Crystal  Symmetry  Method  Result
Cs2NaCmCl6  Fm-3m  r²SCAN+rVV10  net magnetisation 7 μB per formula unit; μ_0M 0.26 T
CuCm4O7  C2/m  r²SCAN  net magnetisation 0.00 μB per formula unit